Simulation summary

[hybrid DFT (HSE06)] TaCo2Al (Fm-3m): cell volume per atom = 13.1 A^3/atom
[PET-OMAD-S (machine-learned potential)] TaZrAl4 (F-43m): cell volume per atom = 16.3 A^3/atom
[SevenNet-0 (machine-learned potential)] Y3Sc5O4 (C2): cell volume per atom = 17.8 A^3/atom
[OFR2] Zr5TaC2N4 (P-6m2): cell volume per atom = 12.0 A^3/atom
[DFT (LDA)] Mg4CuZn (I422): cell volume per atom = 17.7 A^3/atom
[DFT (r2SCAN)] Hf3Ti2Rh3 (Immm): cell volume per atom = 17.2 A^3/atom
[DFT-PBEsol] MgY2O4 (Cmce): cell volume per atom = 12.1 A^3/atom
[DFT (r2SCAN)] CoAsTe (Pmn21): cell volume per atom = 18.4 A^3/atom
[Stillinger-Weber (force field)] Cd3Hg3Se2Te2S2 (Cm): cell volume per atom = 28.6 A^3/atom
[MACE-MPA-0 (machine-learned potential)] Al5As4Sb (Imm2): cell volume per atom = 24.4 A^3/atom
[r2SCAN+rVV10] Fe4Ir (R-3m): cell volume per atom = 12.4 A^3/atom
[DFT (r2SCAN)] MnRh2Ga4 (P4/mmm): cell volume per atom = 14.9 A^3/atom